Simulation summary

- Ba3In2Sn2 (#12): DFT (r2SCAN) Im ε_inter at ħω = 0.5 eV 14, Im ε_inter at ħω = 0.75 eV 16, Im ε_inter at ħω = 1 eV 15, Im ε_inter at ħω = 1.25 eV 13, Im ε_inter at ħω = 1.5 eV 12, Im ε_inter at ħω = 2 eV 13